## I4/mcm Ta2B(101) on P-3m1 BaMg2As2(0001)
r2SCAN+rVV10 results
shortest interatomic distance across the interface: 2.29 Å
interface dipole barrier: 0.842 eV

## Fm-3m TaN(100) grown on I4/mmm Ba2ZrO4(001)
r2SCAN+rVV10 results
shortest interatomic distance across the interface: 2.17 Å
interface dipole barrier: 3.75 eV

## Fm-3m Pt(111) on P2/c InTaO4(110)
r2SCAN+rVV10 results
shortest interatomic distance across the interface: 2.05 Å
interface dipole barrier: 0.549 eV

## Fm-3m TaC(100) on 6H SiC(10-10)
r2SCAN+rVV10 results
shortest interatomic distance across the interface: 1.91 Å

## Pm-3m NiAl(110) grown on Fd-3m C(110)
r2SCAN+rVV10 results
shortest interatomic distance across the interface: 2.04 Å

## I41md TaP(001) on Pna21 MgSiN2(100)
r2SCAN+rVV10 results
shortest interatomic distance across the interface: 2.00 Å

## Im-3m Li(100) grown on P3_121 GeO2(10-11)
r2SCAN+rVV10 results
shortest interatomic distance across the interface: 1.87 Å

## P4/mmm NbRu(101) on F-43m ZnS(110)
r2SCAN+rVV10 results
shortest interatomic distance across the interface: 2.41 Å
interface dipole barrier: 0.164 eV

## I4/mcm CuAl2(110) on P63mc CdSe(10-10)
r2SCAN+rVV10 results
shortest interatomic distance across the interface: 2.50 Å
interface dipole barrier: -0.103 eV

## P2_1/c MoO2(10-1) grown on Pca2_1 HfO2(210)
r2SCAN+rVV10 results
shortest interatomic distance across the interface: 1.99 Å
interface dipole barrier: 1.85 eV

## I4_1md NbAs(103) grown on Pnma Sr2Ge(001)
r2SCAN+rVV10 results
shortest interatomic distance across the interface: 2.51 Å
interface dipole barrier: 2.51 eV

## Fm-3m Al(100) grown on Ibam SiS2(010)
r2SCAN+rVV10 results
shortest interatomic distance across the interface: 3.36 Å
interface dipole barrier: 0.19 eV

## I4/mmm MoSi2(001) on Fm-3m SrSe(100)
r2SCAN+rVV10 results
shortest interatomic distance across the interface: 2.91 Å
interface dipole barrier: 1.81 eV

## Fm-3m Co2FeSi(110) grown on F-43m SiGe(110)
r2SCAN+rVV10 results
shortest interatomic distance across the interface: 2.25 Å
interface dipole barrier: 0.639 eV

## Fm-3m Au(100) grown on I-4 Cu2ZnGeTe4(001)
r2SCAN+rVV10 results
shortest interatomic distance across the interface: 2.51 Å
interface dipole barrier: -0.192 eV

## Pm-3m YPt3(100) on Pnma Ca2Sn(001)
r2SCAN+rVV10 results
shortest interatomic distance across the interface: 2.59 Å
interface dipole barrier: 2.42 eV

## P6_3/mmc La(0001) grown on Pmn2_1 Cu3PSe4(010)
r2SCAN+rVV10 results
shortest interatomic distance across the interface: 2.92 Å
interface dipole barrier: -1.22 eV

## P-3m1 AgScSe2(10-12) on R-3m Ba2PCl(0001)
r2SCAN+rVV10 results
shortest interatomic distance across the interface: 2.44 Å

## I4/mcm CuAl2(101) grown on Fd-3m Si(100)
r2SCAN+rVV10 results
shortest interatomic distance across the interface: 2.27 Å
interface dipole barrier: -0.09 eV

## Fm-3m Pt(100) grown on Fd-3m LaMg2(100), lattice match 4
r2SCAN+rVV10 results
shortest interatomic distance across the interface: 2.59 Å

## Im-3m Ta(110) grown on C2/c Y2MoO6(010)
r2SCAN+rVV10 results
shortest interatomic distance across the interface: 1.95 Å
interface dipole barrier: 0.137 eV

## I-42m V3S(110) grown on Fm-3m PbS(100)
r2SCAN+rVV10 results
shortest interatomic distance across the interface: 2.27 Å

## Pm-3m MgAu(110) grown on R-3m B(10-11)
r2SCAN+rVV10 results
shortest interatomic distance across the interface: 2.25 Å

## I4/mmm WSi2(110) grown on R-3m Bi2Te3(0001)
r2SCAN+rVV10 results
shortest interatomic distance across the interface: 2.76 Å